Q: What does r2SCAN meta-GGA give for Rh5Pt (Cmmm)?
A: The states at Fermi level with spin-orbit coupling is 1.36 per eV per atom and the cohesive energy with spin-orbit coupling is 5.26 eV/atom.

Q: What does r2SCAN meta-GGA give for Mg3B2I12 (P-3)?
A: The density is 3.97 g/cm³, the energy above competing phases is 1 meV/atom and the cohesive energy is 2.61 eV/atom.

Q: What does HSE06 hybrid DFT give for Cd substituting for In (site 5 of 6) in Au5In6Sb4 (P1) (1 in 12) (remark: doubtful: it includes the strain energy of another functional's geometry)?
A: The substitution energy is -0.07 eV.

Q: What does r2SCAN meta-GGA give for K2LaBiO4 (P2/m)?
A: The r2SCAN gap without the coupling is 2.31 eV.

Q: What does r2SCAN meta-GGA give for neutral interstitial O (O(i)) in La4GeP2Se (P2/m) (32 atoms per supercell)?
A: The density of states within about 0.4 eV of the Fermi level is 0.261 states/eV per atom.

Task: estimate the r²SCAN+rVV10 result for CdGa2SnAs4 (I-42m).
Answer: net moment 0.00 μB per atom

Q: What does r2SCAN meta-GGA give for the (0001) surface of Sc2Cu17 (P63/mmc)?
A: The surface energy is 1.55 J/m².

Task: estimate the r²SCAN+U result for Li2CuCl4 (C2/m).
Answer: Neel temperature 7.5 K, mean field temperature 18 K, Curie Weiss temperature -18 K, magnon bandwidth 9.2 meV and fastest magnon speed 7.0 km/s